Computed values

SnGeSi2O8 (C2/m) was studied in DFT (r2SCAN), where its cell length a equals 8.736 Å, its cell length b equals 5.745 Å, its c-axis lattice parameter equals 4.397 Å, its ρ equals 5.652 g/cm3, its average nearest-neighbor distance equals 1.819 Å and its β (conventional cell) equals 91.40 °.

Within DFT (r2SCAN), GaNaGeS4 (I-4) is found to have a cell length a of 6.213 Å, a c-axis lattice parameter of 8.787 Å, a ρ of 2.875 g/cm3, an average nearest-neighbor distance of 2.310 Å and a mean separation ⟨d⟩ between sulfur and its 2 closest neighbors of 2.253 Å.